Simulation summary

r²SCAN predicts that Y6Al2N (Fm-3m) has an E$_f$ of -0.6 eV/atom.
r²SCAN predicts that Ca$_2$Pd$_2$Sn (Immm, no. 71) has an E$_f$ of -0.8 eV/atom.
optB86b-vdW gives Cd$_2$HfAlPd$_4$ (P4/mmm, no. 123) (periodic 1/1 multilayer) (remark: doubtful: it includes the strain energy of another functional's geometry) an E$_f$ of -0.6 eV/atom.
r²SCAN predicts that NaBa$_2$NpO$_6$ (Fm-3m, no. 225) has an E$_f$ of -2.9 eV/atom.
r²SCAN+rVV10 predicts that wurtzite ZnTe has an E$_f$ of -0.5 eV/atom. Measurements on ZnTe (zincblende, F-43m) find a formation enthalpy of -119.2 kJ/mol (298 K).
r²SCAN+rVV10 predicts that LiCa$_2$ScTe$_4$ (P2/m, no. 10) has an E$_f$ of -1.6 eV/atom.
optB86b-vdW gives TiRuAl (P-62m, no. 189) an E$_f$ of -0.6 eV/atom.
r²SCAN gives Pu (P6$_3$/mmc, no. 194) an E$_f$ of 0.0 eV/atom.